First-principles data

WC gives SiSn [R-3m] a cell volume V (hexagonal axes) of 325.7 Å³ and a number of formula units Z of 6.